First-principles data

## CuSrO6I (P312)
r²SCAN results
remark: without LO-TO splitting
top optical phonon: 706 cm-1

## CuNi2 (Immm)
r²SCAN results
magnetisation: 0.45 T
spin polarisation at Fermi level: -74 %

## Bi4La5Se (Immm)
r²SCAN results
energy of formation: -1.49 eV/atom

## Al3WNb12 (Pmmm)
r²SCAN results
elastic constant (C44): 57.1 GPa
elastic constant (C55): 38.5 GPa
elastic constant (C66): 54.1 GPa

## La4AuAsS2 (P2/m)
r2SCAN+rVV10 results
elastic constant (C44): 45.2 GPa
elastic constant (C55): 40.0 GPa
elastic constant (C66): 34.3 GPa
elastic constant (C15): -14.2 GPa
elastic constant (C25): 12.7 GPa
elastic constant (C35): -1.0 GPa

## SrZn4 (I4/mmm)
r²SCAN results
energy of formation: -0.24 eV/atom

## Fe5TaHf4 (P4/mmm)
r²SCAN results
largest spin moment within a sphere: 1.35 μB

## Pd4RhTi5 (P4/mmm), Hf substituting for Ti (site 3 of 3), 1 in 20
PET-OMat-S (machine-learned potential) results
substitution energy: 0.00 eV

## ScYO4 (Cm)
HSE06+BSE results
binding energy of the lowest direct exciton: 1.201 eV
energy of the lowest bright exciton: 4.269 eV
refractive index at 589 nm with excitons: 2.120

## Sn2Pb3Se2Te3 (C2/m)
rVV10 results
remark: doubtful: it includes the strain energy of another functional's geometry
energy of formation: -0.40 eV/atom

## InAu2 (I4/mcm)
SevenNet-0 (machine-learned potential) results
lowest optical phonon at the zone centre (negative if imaginary): 28.33 cm⁻¹

## Zn2CdS3 (Cc), Cr substituting for Zn, site 4a at 0.0 0.25 0.5
r2SCAN with HSE06 band edges results
unpaired electrons (charge +2): 2
unpaired electrons (charge +1): 3
unpaired electrons (charge 0): 4
unpaired electrons (charge -1): 5

## magnesium selenide (Cmcm)
r2SCAN+rVV10 results
net moment: 0.00 μB/atom

## Al5CuPtLa (Imm2)
r²SCAN results
field gradient Vzz (La): 12.9 ×10²¹ V/m²
field gradient's asymmetry (La): 0.09
quadrupole coupling size (La): 64.1 MHz
highest NQR line (La): 13.7 MHz
field gradient Vzz (Cu): -0.65 ×10²¹ V/m²

## CrCaSi2O6 (C2/c)
r2SCAN+U results
electrons per atom (filled shells, Cr 3d): 4.4
band centre from the valence band top (filled shells, Cr 3d): -2.19 eV
electrons per atom (filled shells, Si 3p): 0.9
band centre from the valence band top (filled shells, Si 3p): -8.01 eV
electrons per atom (filled shells, O 2p): 5.1
band centre from the valence band top (filled shells, O 2p): -6.29 eV

## GaCo4Fe3 (P4/mmm)
r²SCAN results
quadrupole coupling size (Ga): 1.17 MHz
highest NQR line (Ga): 0.586 MHz